Computed values

## NbP2 in C2/m
HSE results
unit-cell volume (12 atoms): 187.9 Å³

## In3GaAl2N6 in P3m1
PET-MAD-S 1.6+D3(BJ) (machine-learned potential) results
unit-cell volume (Z = 1): 155.4 Å³